Formula	Space group	Functional	Result
orthorhombic ZrNb2P	No. 63	r2SCAN meta-GGA	C44 102 GPa; C55 113 GPa; C66 87.6 GPa
orthorhombic Zr2NbRu3	No. 65	r2SCAN meta-GGA	C11 300 GPa; C12 167 GPa; C13 152 GPa; C22 307 GPa; C23 156 GPa; C33 320 GPa
lanarkite-type lead oxymolybdate	-	r2SCAN meta-GGA	C44 7.0 GPa; C55 21.3 GPa; C66 13.4 GPa; C15 3.4 GPa; C25 4.6 GPa; C35 -15.9 GPa
ZrTiNi2Cu2Al2	P-4m2	r2SCAN meta-GGA	C11 261 GPa; C12 82.7 GPa; C13 131 GPa; C33 213 GPa; C44 85.6 GPa; C66 41.0 GPa